Simulation summary

## trigonal GeSiH2 (P3m1)
r²SCAN results
calculated bandgap: 2.1 eV

## cubic Ti2MoHg (Fm-3m)
r2SCAN+rVV10 results
calculated bandgap: 0.0 eV

## tetragonal GaAl3P2As2 (P-4m2)
PBE0@PBE results
calculated bandgap: 2.8 eV

## hexagonal Na2BeNF (P63/mmc)
r²SCAN results
calculated bandgap: 2.2 eV

## orthorhombic RbNaBe2F6 (Immm)
r²SCAN results
calculated bandgap: 7.3 eV

## rhombohedral lithium indium diselenide (R-3m)
HSE results
calculated bandgap: 1.6 eV
lab value: LiInSe2 (Pna21): band gap = 2.86 eV

## monoclinic Na3YLu2S6 (C2/m)
GGA-PBEsol results
calculated bandgap: 2.1 eV

## tetragonal Ac2CdO4 (P42/nmc)
r²SCAN results
calculated bandgap: 1.4 eV